According to r²SCAN+rVV10, SnVPt2Se8 (P2/m, #10) has a mean distance from the Sn site to its 6 nearest neighbours of 2.678 Å.